With EAM (force field), we obtain for tetragonal CuPt (P4/nmm) a unit cell volume of 52.14 Å³ and a number of atoms in the cell of 4. Calculations on rhombohedral NaIrS2 (R3m) with BLYP yield a unit cell volume (hexagonal axes) of 233.3 Å³ and a number of atoms in the cell of 12. Calculations on tetragonal SiPt (I-4m2) with PBE yield a unit cell volume (4 atoms) of 63.48 Å³ and a volume per atom of 15.87 Å³. With MACE-MPA-0 (machine-learned potential), we obtain for orthorhombic TaRuRhCu (Pmmm) a unit cell volume of 57.05 Å³ and a number of atoms in the cell of 4.